crystal; symmetry; system; functional; remark; surface energy σ [J/m2]
NbNi15Si24; P3m1; (10-10) facet, NSP calculation; r²SCAN; -; 1.42
Na2Sn2Se3; C2/c; (22-1) surface; r2SCAN+rVV10; -; 0.35
Zr5TiZn4; P4/mmm; (101) surface, ending in ZrZn over ZrZn and ZrTi; r²SCAN; -; 1.92
SnGeF6; Fm-3m; (111) facet, terminated by a half-occupied layer of Sn, with 3 F beneath; r²SCAN; -; 0.08
AlGe3Sb; Pnma; (201) facet; r2SCAN+rVV10; -; 0.99
Mn2Ni3Ga; P6_3/mmc; (11-22) facet; r²SCAN; -; 1.92
Sc2Ni3Si; P6_3/mmc; (10-10) facet, thickness t = 8.6 Å; HSE12; doubtful: it includes the strain energy of another functional's geometry; 1.93
CaSb2F8; C2/m; (001) facet, Sb-terminated, with F beneath; r2SCAN+rVV10; -; 0.20
Mg3Cd3Zn2S8; R3m; (20-25) facet; r2SCAN+rVV10; -; 0.81
Ra2Sn; Pnma; (102) facet; r²SCAN; -; 0.47
CaPt2GaSn; P4/nmm; (101) facet, thickness t = 7.9 Å; GGA-PBEsol; -; 0.98
Cu7GaAl4; P-1; (001) facet, thickness t = 12.6 Å; HSE; doubtful: it includes the strain energy of another functional's geometry; 1.04